Simulation summary

Compound & Space group & Method & Stiffness matrix element C45 [GPa] & Stiffness matrix element C46 [GPa] & Stiffness matrix element C56 [GPa] \\
\hline
C8H10FeN4O6S2 & P-1 & r2SCAN+rVV10 & -3.9 & 3.6 & 1.9 \\